First-principles data

When tetragonal Ca2Sc2Si2O [I4/mmm] is calculated with SevenNet-l3i5 (machine-learned potential), the lowest optical phonon at the zone centre (negative if imaginary) is 126.3 cm⁻¹.
When tetragonal Cr-Fe-Ir compound CrFe3Ir4 [I4/mmm] is calculated with DFT (r2SCAN), the energy of formation is -0.18 eV/atom.
We ran HSE06 with spin–orbit coupling on monoclinic Sn2TeSe6 [C2/m] and found that its undoped Seebeck coefficient (300 K) is -196 μV/K, its undoped Seebeck coefficient (600 K) is -109 μV/K and its undoped Seebeck coefficient (900 K) is -81 μV/K.
When F-43m ZnTe(110) on Fm-3m NaBr(100) is calculated with r2SCAN+rVV10, the work of separation is 0.218 J/m², the shortest distance across is 2.78 Å and the interface dipole is 0.753 eV.
We ran GLLB-SC on LiNbO3-type ZnSnO3 [R3c] (+2.4% [1-100] uniaxial strain) and found that its calculated band gap is 3.12 eV. In the lab, unstrained ZnSnO3 (R3c) shows a band gap of 3.4 eV.
When Na3Tl3GeI8 [R-3m] is calculated with r2SCAN+rVV10, the calculated least direct gap with spin-orbit coupling is 2.72 eV.
When trigonal Mg5SnS4Te2 [P3m1] is calculated with hybrid DFT (HSE06), the density is 3.107 g/cm³, the mean distance to the nearest neighbour is 2.557 Å, the lattice constant a is 4.243 Å, the lattice constant c is 21.38 Å and the mean distance from the Sn site to its 4 nearest neighbours is 2.810 Å.
When Ba8Fe3N8 [C2/m] is calculated with DFT (r2SCAN), the states at the Fermi level per eV per atom of its element (Ba 5d) is 0.20, the states at the Fermi level per eV per atom of its element (Fe 3d) is 0.24 and the states at the Fermi level per eV per atom of its element (N 2p) is 0.070.